Simulation summary

According to r2SCAN+rVV10, BaMg3GeBiF (P-3m1) has a total spin moment of 0.00 μB/formula unit.
At the rVV10 level, tetragonal Li2EuGeS4 (I-42m) shows a total magnetic moment per formula unit of 6.99 μB.
According to r2SCAN+rVV10, monoclinic NaNd2OsO6 (P21/c) (remark: 4f moments left out) has a magnetic moment of 0.00 μB/formula unit.
At the DFT-r2SCAN level, Ba3Ca4H12Cl2 (P-6) shows a net magnetisation of 0.00 μB per formula unit.